Computed values

crystal, space group, system, method, remark, result
TlSe (110) on Si (100), -, -, r2SCAN+rVV10, -, interfacial work of separation 1.18 J/m^2; shortest interatomic distance across the interface 2.27 Å; dipole-induced potential shift at the interface -0.51 eV
(NH4)2PtCl6, No. 225, -, r2SCAN+rVV10, -, electron band mass 0.65 m_e
Mo2RhPt, Pmm2, -, r2SCAN, -, bulk modulus B 294 GPa
Ti3AlC2 MAX phase, -, electrons in the conduction band, r2SCAN + spin-orbit coupling, "The undoped crystal's own electrons and holes change the coefficient by 10 μV/K or more up to 10²¹ per cm³ at 300 K, up to 10²¹ at 600 K and up to 10²¹ at 900 K, and the second set's often at heavier doping and lower temperature too. Those values, of which some even have their sign reversed, hang on the overlap, and on giving electrons and holes the same relaxation time. r2SCAN can close a real gap. HSE06 gives these bands no gap", Seebeck coefficient at 900 K and a carrier concentration of 1e+18 cm⁻³ 22 μV K⁻¹; Seebeck coefficient at 900 K and a carrier concentration of 1e+19 cm⁻³ 22 μV K⁻¹; Seebeck coefficient at 900 K and a carrier concentration of 1e+20 cm⁻³ 21 μV K⁻¹; Seebeck coefficient at 900 K and a carrier concentration of 1e+21 cm⁻³ 18 μV K⁻¹